formula & symmetry & system & theory & remark & result \\
\hline
Co$_{5}$Mn$_{3}$ & Cmmm, no. 65 & - & DFT (r2SCAN) & metallic, and in good metals electrons carry most of the heat & K/μ 1.68; P-wave velocity V$_{P}$ 6.49 km/s; v$_{t}$ 3.74 km/s; average sound velocity 4.15 km/s; Debye temperature 546 K; glass limit of κ$_{lat}$ 1.5 W/(m·K) \\
(010)-oriented orthorhombic N$_{2}$SiZn surface & - & N termination above ZnSi, from the bulk band edges & hybrid DFT (HSE06) & - & surface IP 7.1 eV \\
AlInO$_{6}$SnSr & R3, no. 146 & - & hybrid DFT (HSE06) & - & calculated minimum direct energy gap 3.901 eV \\
GaSc$_{2}$Si & P2$_{1}$/m, no. 11 & - & DFT (r2SCAN) & - & D$_{calc}$ 4.10 g/cm3; energy above the lowest-energy combination of other phases -12 meV/atom; cohesive energy of the solid 4.68 eV atom⁻¹; density of states at the Fermi level 0.61 per eV per atom \\
anticotunnite Cs$_{2}$S & - & - & r²SCAN+rVV10 & - & average Cs vibrational frequency ω$_{av}$ 57 1/cm; average S vibrational frequency ω$_{av}$ 142 1/cm \\
AgCuInGaTe4 & I-4 & (101) surface, ending in Te over Ga and, on the other side, ending in Cu over Te & r²SCAN+rVV10 & - & γ$_{avg}$ 0.47 J/m2; average isotropic surface stress (positive = tensile) 0.3 N/m \\
AlCO$_{2}$Ti$_{4}$ & P6$_{3}$/mmc, no. 194 & - & DFT (r2SCAN) & - & V$_{zz}$ at the Al nucleus -3.90 ×10²¹ V/m²; EFG asymmetry parameter η at the Al site 0.00; Al quadrupolar coupling constant C$_{Q}$ (absolute value) 13.8 MHz; highest ν$_{NQR}$(Al) 4.15 MHz; V$_{zz}$ at the C nucleus 0.28 ×10²¹ V/m²; EFG asymmetry parameter η at the C site 0.00 \\
L12 Rh$_{3}$Zr & - & - & DFT (r2SCAN) & - & shear modulus G 121 GPa; Young modulus 308 GPa; Poisson ratio (ν) 0.28; D$_{calc}$ 10.9 g/cm3; incompressibility K 230 GPa; elastic anisotropy index Aᵁ 0.39 \\
Ca5CuIn4 & P4/mmm & - & DFT (r2SCAN) & - & ε′(633 nm) -7.9; absorptive part ε$_{2}$ of the complex permittivity for 633 nm light 10 \\
BaCd(SeO4)2 & R-3 & - & DFT (r2SCAN) & - & mean net atomic charge of Ba from Bader analysis 1.70 e; mean net atomic charge of Cd from Bader analysis 1.47 e; mean net atomic charge of Se from Bader analysis 2.93 e; mean net atomic charge of O from Bader analysis -1.13 e \\
tetragonal rutile O$_{2}$V & - & shear strain of +3.6% between the [110] and [001] directions & DFT (LDA) & - & net spin moment 0.3 μB per atom \\
tetragonal TlInSe2 & I4/mcm & - & hybrid DFT (HSE06) & - & formation enthalpy -0.6 eV atom⁻¹ \\